First-principles data

r²SCAN+rVV10 shifted to the HSE06 gap predicts that barium tin arsenide (Ba14Sn3As12) (space group R3) has a calculated blueshift of the absorption onset from the bandgap of 0.03 eV, a direct-transition absorption onset at α = 10 × 10⁴ cm⁻¹ of 1.92 eV, a direct absorption coefficient at 589 nm of 17 per μm and an ideal solar cell efficiency η (thickness L = 0.5 μm, direct absorption) of 30.3 %.
r²SCAN+rVV10 shifted to the HSE06 gap gives barium sulfide (BaS3) (space group Aea2) a calculated blueshift of the absorption onset from the bandgap of 0.54 eV, a direct-transition absorption onset at α = 10 × 10⁴ cm⁻¹ of 3.43 eV, a direct absorption coefficient at 589 nm of 0.00 per μm and an ideal solar cell efficiency η (thickness L = 0.5 μm, direct absorption) of 10.0 %.
r²SCAN+rVV10 shifted to the HSE06 gap gives Sr4SbPO (space group I4mm) a calculated blueshift of the absorption onset from the bandgap of 0.05 eV, a direct-transition absorption onset at α = 10 × 10⁴ cm⁻¹ of 2.72 eV, a direct absorption coefficient at 589 nm of 4.6 per μm and an ideal solar cell efficiency η (thickness L = 0.5 μm, direct absorption) of 25.3 %.
r²SCAN+rVV10 shifted to the HSE06 gap gives rubidium barium antimonide (RbBaSb) (space group P6_3/mmc) a calculated blueshift of the absorption onset from the bandgap of 0.43 eV, a direct-transition absorption onset at α = 10 × 10⁴ cm⁻¹ of 1.92 eV, a direct absorption coefficient at 589 nm of 13 per μm and an ideal solar cell efficiency η (thickness L = 0.5 μm, direct absorption) of 19.0 %.
r²SCAN+rVV10 shifted to the HSE06 gap gives sodium terbium bismuth selenide (Na3TbBi2Se6) (space group C2/m) (remark: 4f levels left out) a calculated blueshift of the absorption onset from the bandgap of 0.48 eV, a direct-transition absorption onset at α = 10 × 10⁴ cm⁻¹ of 2.97 eV, a direct absorption coefficient at 589 nm of 0.00 per μm and an ideal solar cell efficiency η (thickness L = 0.5 μm, direct absorption) of 5.7 %.
r²SCAN+rVV10 shifted to the HSE06 gap predicts that cesium indium neptunium bromide (CsInNpBr6) (space group P312) has a calculated blueshift of the absorption onset from the bandgap of 0.01 eV, a direct-transition absorption onset at α = 10 × 10⁴ cm⁻¹ of 1.93 eV and an ideal solar cell efficiency η (thickness L = 0.5 μm, direct absorption) of 14.5 %.
r²SCAN shifted to the HSE06 gap gives TlPuTeO6 (space group C2/m) a calculated blueshift of the absorption onset from the bandgap of 0.20 eV, a direct-transition absorption onset at α = 10 × 10⁴ cm⁻¹ of 2.81 eV, a direct absorption coefficient at 589 nm of 0.00 per μm and an ideal solar cell efficiency η (thickness L = 0.5 μm, direct absorption) of 13.5 %.
r²SCAN+rVV10 shifted to the HSE06 gap gives ordered Ba0.5Ca0.5Te (space group P6_3/mmc) a calculated blueshift of the absorption onset from the bandgap of 0.83 eV, a direct-transition absorption onset at α = 10 × 10⁴ cm⁻¹ of 3.06 eV, a direct absorption coefficient at 589 nm of 0.00 per μm and an ideal solar cell efficiency η (thickness L = 0.5 μm, direct absorption) of 4.1 %.